Simulation summary

Crystal  Space group  System  Functional  Average Al nearest-neighbor distance [Å]  Average Ga nearest-neighbor distance [Å]
GaAlNP  Pm  3 + 3 superlattice  PBE  1.963  2.051